{"formula": "monoclinic CuSnSbSe3", "sg": "P21/m", "xc": "PBEsol", "shortest interatomic distance [angstrom]": 2.489}